formula; symmetry; method; remark; piezoelectric strain coefficient (d11) [pC/N]; piezoelectric strain coefficient (d12) [pC/N]; piezoelectric strain coefficient (d13) [pC/N]; piezoelectric strain coefficient (d14) [pC/N]; piezoelectric strain coefficient (d15) [pC/N]; piezoelectric strain coefficient (d16) [pC/N]
BiNbO6Ti; #1; r2SCAN meta-GGA; signs depend on the cell's orientation; 0.0; -1.9; 0.2; 0.8; -3.8; 4.2